{"compound": "MnVAsO6", "space_group": "P-31c, no. 163", "method": "r2SCAN+U", "K/μ": 2.16, "speed of longitudinal sound waves [km s⁻¹]": 6.73, "shear-wave speed c_s [km s⁻¹]": 3.60, "average elastic wave velocity v_m [km s⁻¹]": 4.03, "Debye characteristic temperature [K]": 548, "minimum lattice thermal conductivity [W/(m K)]": 1.6}